Computed values

tetragonal Cu2AuGaS4 in I-42m was studied in DFT (r2SCAN), where its electronic density of states N(EF) with SO coupling equals 0.73 per eV per atom. monoclinic Rb2Gd4Ag4S9 in C2/m was studied in DFT (r2SCAN), where its DOS-weighted average of E − E_VBM over occupied Gd 4f states equals -4.73 eV, its S 3p PDOS per atom integrated over occupied states equals 4.9 and its DOS-weighted average of E − E_VBM over occupied S 3p states equals -2.42 eV.